Computed values

potassium orthotungstate (C2/m, No. 12) | PET-MAD-S 1.6 (machine-learned potential) | unit-cell volume (28 atoms): 510.1 Å³